Calculated properties

Formula  Space group  Method  Remark  Lowest photon energy with direct absorption coefficient α_dir ≥ 1 μm⁻¹ [eV]  Theoretical blueshift of the absorption onset from the bandgap [eV]  Lowest photon energy with direct absorption coefficient α_dir ≥ 10 μm⁻¹ [eV]  Direct-transition absorption coefficient α(589 nm) [per μm]  Ideal solar cell efficiency for a 0.5 μm thick absorber with direct absorption only [%]
Li3VO4 (lithium vanadium oxide)  Pnma  r²SCAN shifted to the HSE06 gap  -  5.64  0.00  5.69  0.00  0.0
C9H9F3N2O3S  P21  r²SCAN+rVV10 shifted to the HSE06 gap  -  4.57  0.01  4.58  0.00  0.0
Li14P2O3N6  P-3  r²SCAN shifted to the HSE06 gap  -  5.34  0.15  5.60  0.00  0.0
Lu2(CN2)3  R32  r²SCAN shifted to the HSE06 gap  -  5.00  0.07  5.03  0.00  0.0
Nb(PF6)F4  P-1  r²SCAN+rVV10 shifted to the HSE06 gap  -  6.87  0.10  7.85  0.00  0.0
Rb3La2ErSe6 (rubidium lanthanum erbium selenide)  C2/m  r²SCAN+rVV10 shifted to the HSE06 gap  4f levels left out  3.36  0.44  3.49  0.00  1.7
C14H20N2S2  P21/c  r²SCAN+rVV10 shifted to the HSE06 gap  -  3.28  0.01  3.34  0.00  2.2
RbSr2Ta3O10 (rubidium strontium tantalum oxide)  P4/mmm  r²SCAN shifted to the HSE06 gap  -  4.79  1.25  5.66  0.00  0.0
InRhF6 (indium rhodium fluoride)  R-3  r²SCAN shifted to the HSE06 gap  -  4.18  0.18  4.38  0.00  0.0
C16H15Cl2NO2S  P-1  r²SCAN+rVV10 shifted to the HSE06 gap  -  4.77  0.03  4.78  0.00  0.0
SrHAt  P4/nmm  r²SCAN+rVV10 shifted to the HSE06 gap  -  3.95  0.31  4.47  0.00  0.1
Cs2LiScI6 (cesium lithium scandium iodide)  P-3m1  r²SCAN+rVV10 shifted to the HSE06 gap  -  3.54  0.27  3.65  0.00  1.1